First-principles data

Formula & Symmetry & Functional & Result \\
\hline
C$_{10}$H$_{12}$F$_{6}$FeN$_{4}$O$_{6}$S$_{2}$ & #2 & r²SCAN+rVV10 & EFG V$_{zz}$ (Fe) 20.1 ×10²¹ V/m²; iron electric field gradient (EFG) asymmetry parameter 0.05; EFG V$_{zz}$ (S) -2.68 ×10²¹ V/m²; sulfur electric field gradient (EFG) asymmetry parameter 0.54; absolute value of the nuclear quadrupole coupling constant of sulfur 4.50 MHz; S NQR frequency ν$_{NQR}$ (highest line) 2.36 MHz \\
Ag$_{6}$(PF$_{6}$)F$_{6}$ & #148 & r²SCAN & EFG V$_{zz}$ (Ag) -6.57 ×10²¹ V/m²; silver electric field gradient (EFG) asymmetry parameter 0.57; EFG V$_{zz}$ (P) 0.02 ×10²¹ V/m² \\
AuBi2Te & R-3m & r²SCAN+rVV10 & EFG V$_{zz}$ (Bi) 15.9 ×10²¹ V/m²; bismuth electric field gradient (EFG) asymmetry parameter 0.00; absolute value of the nuclear quadrupole coupling constant of bismuth 162 MHz; Bi NQR frequency ν$_{NQR}$ (highest line) 27.0 MHz; EFG V$_{zz}$ (Te) 9.72 ×10²¹ V/m²; tellurium electric field gradient (EFG) asymmetry parameter 0.00 \\
Sr$_{3}$Ca$_{2}$P$_{3}$ & #193 & r²SCAN+rVV10 & EFG V$_{zz}$ (Sr) -6.49 ×10²¹ V/m²; strontium electric field gradient (EFG) asymmetry parameter 0.76; absolute value of the nuclear quadrupole coupling constant of strontium 47.9 MHz; Sr NQR frequency ν$_{NQR}$ (highest line) 7.59 MHz; EFG V$_{zz}$ (Ca) 0.33 ×10²¹ V/m²; calcium electric field gradient (EFG) asymmetry parameter 0.00 \\
Zr$_{2}$AgGe$_{2}$ & #127 & r²SCAN & EFG V$_{zz}$ (Ge) -9.88 ×10²¹ V/m²; germanium electric field gradient (EFG) asymmetry parameter 0.42; absolute value of the nuclear quadrupole coupling constant of germanium 46.8 MHz; Ge NQR frequency ν$_{NQR}$ (highest line) 7.70 MHz \\
PaNiBN & #129 & r²SCAN & EFG V$_{zz}$ (Ni) -3.52 ×10²¹ V/m²; nickel electric field gradient (EFG) asymmetry parameter 0.00; absolute value of the nuclear quadrupole coupling constant of nickel 13.8 MHz; Ni NQR frequency ν$_{NQR}$ (highest line) 6.89 MHz; EFG V$_{zz}$ (B) -0.27 ×10²¹ V/m²; boron electric field gradient (EFG) asymmetry parameter 0.00 \\
RbSbS$_{6}$ & #14 & r²SCAN+rVV10 & EFG V$_{zz}$ (Rb) -1.91 ×10²¹ V/m²; rubidium electric field gradient (EFG) asymmetry parameter 0.49; absolute value of the nuclear quadrupole coupling constant of rubidium 6.18 MHz; Rb NQR frequency ν$_{NQR}$ (highest line) 3.21 MHz; EFG V$_{zz}$ (Sb) -26.9 ×10²¹ V/m²; antimony electric field gradient (EFG) asymmetry parameter 0.15 \\
Ni3Cu2Zn2 & C2/m & r²SCAN & EFG V$_{zz}$ (Cu) -1.57 ×10²¹ V/m²; copper electric field gradient (EFG) asymmetry parameter 0.44; absolute value of the nuclear quadrupole coupling constant of copper 8.34 MHz; Cu NQR frequency ν$_{NQR}$ (highest line) 4.30 MHz; EFG V$_{zz}$ (Zn) 1.52 ×10²¹ V/m²; zinc electric field gradient (EFG) asymmetry parameter 0.03 \\
Na$_{2}$CaBiH & #123 & r²SCAN & EFG V$_{zz}$ (Na) 0.163 ×10²¹ V/m²; sodium electric field gradient (EFG) asymmetry parameter 0.92; absolute value of the nuclear quadrupole coupling constant of sodium 0.409 MHz; Na NQR frequency ν$_{NQR}$ (highest line) 0.232 MHz; EFG V$_{zz}$ (Ca) 1.93 ×10²¹ V/m²; calcium electric field gradient (EFG) asymmetry parameter 0.00 \\
AgCoIrF$_{6}$ & #163 & r²SCAN+U & EFG V$_{zz}$ (F) 12.9 ×10²¹ V/m²; fluorine electric field gradient (EFG) asymmetry parameter 0.79 \\
Mg$_{3}$Ni$_{2}$PdIn$_{3}$ & #189 & r²SCAN & EFG V$_{zz}$ (In) 5.02 ×10²¹ V/m²; indium electric field gradient (EFG) asymmetry parameter 0.25; absolute value of the nuclear quadrupole coupling constant of indium 93.6 MHz; In NQR frequency ν$_{NQR}$ (highest line) 15.5 MHz \\
NiPt3 & Cmmm & r²SCAN & EFG V$_{zz}$ (Ni) -4.10 ×10²¹ V/m²; nickel electric field gradient (EFG) asymmetry parameter 0.75; absolute value of the nuclear quadrupole coupling constant of nickel 16.1 MHz; Ni NQR frequency ν$_{NQR}$ (highest line) 8.75 MHz \\
CsBiSnSe$_{4}$ & #11 & r²SCAN+rVV10 & EFG V$_{zz}$ (Cs) 4.17 ×10²¹ V/m²; cesium electric field gradient (EFG) asymmetry parameter 0.17; absolute value of the nuclear quadrupole coupling constant of cesium 0.345 MHz; Cs NQR frequency ν$_{NQR}$ (highest line) 0.074 MHz; EFG V$_{zz}$ (Bi) 15.7 ×10²¹ V/m²; bismuth electric field gradient (EFG) asymmetry parameter 0.87 \\
CaCoHf2N4 & Cmcm, No. 63 & r²SCAN & EFG V$_{zz}$ (Ca) 2.25 ×10²¹ V/m²; calcium electric field gradient (EFG) asymmetry parameter 0.38; absolute value of the nuclear quadrupole coupling constant of calcium 2.22 MHz; Ca NQR frequency ν$_{NQR}$ (highest line) 0.469 MHz; EFG V$_{zz}$ (Co) 2.93 ×10²¹ V/m²; cobalt electric field gradient (EFG) asymmetry parameter 0.92 \\
Y$_{3}$Pd$_{4}$Ga$_{2}$ & #12 & r²SCAN & EFG V$_{zz}$ (Ga) 8.14 ×10²¹ V/m²; gallium electric field gradient (EFG) asymmetry parameter 0.29; absolute value of the nuclear quadrupole coupling constant of gallium 33.7 MHz; Ga NQR frequency ν$_{NQR}$ (highest line) 17.1 MHz \\
CaScZn$_{4}$ & #216 & r²SCAN & EFG V$_{zz}$ (Ca) 0.00 ×10²¹ V/m²; EFG V$_{zz}$ (Sc) 0.00 ×10²¹ V/m²; EFG V$_{zz}$ (Zn) 1.84 ×10²¹ V/m²; zinc electric field gradient (EFG) asymmetry parameter 0.00; absolute value of the nuclear quadrupole coupling constant of zinc 5.42 MHz; Zn NQR frequency ν$_{NQR}$ (highest line) 1.63 MHz \\
La$_{2}$Pd$_{4}$AuAl$_{3}$ & #115 & r²SCAN & EFG V$_{zz}$ (La) -4.72 ×10²¹ V/m²; lanthanum electric field gradient (EFG) asymmetry parameter 0.65; absolute value of the nuclear quadrupole coupling constant of lanthanum 23.5 MHz; La NQR frequency ν$_{NQR}$ (highest line) 4.81 MHz \\
Ba$_{2}$Pd$_{3}$AuGa$_{4}$ & #115 & r²SCAN & EFG V$_{zz}$ (Ba) 1.15 ×10²¹ V/m²; barium electric field gradient (EFG) asymmetry parameter 0.74; absolute value of the nuclear quadrupole coupling constant of barium 6.58 MHz; Ba NQR frequency ν$_{NQR}$ (highest line) 3.57 MHz \\
KPu$_{2}$SnCl$_{8}$ & #10 & r²SCAN+U & EFG V$_{zz}$ (K) -0.61 ×10²¹ V/m²; potassium electric field gradient (EFG) asymmetry parameter 0.85; absolute value of the nuclear quadrupole coupling constant of potassium 0.895 MHz; K NQR frequency ν$_{NQR}$ (highest line) 0.499 MHz; EFG V$_{zz}$ (Sn) 6.19 ×10²¹ V/m²; tin electric field gradient (EFG) asymmetry parameter 0.01 \\
La3ZnGa & Cmcm & r²SCAN & EFG V$_{zz}$ (Zn) -0.66 ×10²¹ V/m²; zinc electric field gradient (EFG) asymmetry parameter 0.05; absolute value of the nuclear quadrupole coupling constant of zinc 1.95 MHz; Zn NQR frequency ν$_{NQR}$ (highest line) 0.586 MHz; EFG V$_{zz}$ (Ga) -0.61 ×10²¹ V/m²; gallium electric field gradient (EFG) asymmetry parameter 0.25 \\
La$_{4}$Sn$_{2}$N & #139 & r²SCAN & EFG V$_{zz}$ (Sn) -6.09 ×10²¹ V/m²; tin electric field gradient (EFG) asymmetry parameter 0.00; EFG V$_{zz}$ (N) 4.12 ×10²¹ V/m²; nitrogen electric field gradient (EFG) asymmetry parameter 0.00; absolute value of the nuclear quadrupole coupling constant of nitrogen 2.03 MHz; N NQR frequency ν$_{NQR}$ (highest line) 1.53 MHz \\
Rh4Pt3Sn & C2/m & r²SCAN & EFG V$_{zz}$ (Sn) -4.17 ×10²¹ V/m²; tin electric field gradient (EFG) asymmetry parameter 0.17 \\
Mn$_{2}$Co$_{2}$GeSi & #26 & r²SCAN & EFG V$_{zz}$ (Ge) 6.48 ×10²¹ V/m²; germanium electric field gradient (EFG) asymmetry parameter 0.37; absolute value of the nuclear quadrupole coupling constant of germanium 30.7 MHz; Ge NQR frequency ν$_{NQR}$ (highest line) 5.06 MHz; EFG V$_{zz}$ (Si) 2.45 ×10²¹ V/m²; silicon electric field gradient (EFG) asymmetry parameter 0.03 \\
C$_{4}$H$_{6}$MnO$_{5}$ & #33 & r²SCAN+U+rVV10 & EFG V$_{zz}$ (Mn) -3.18 ×10²¹ V/m²; manganese electric field gradient (EFG) asymmetry parameter 0.37; absolute value of the nuclear quadrupole coupling constant of manganese 25.4 MHz; Mn NQR frequency ν$_{NQR}$ (highest line) 7.42 MHz \\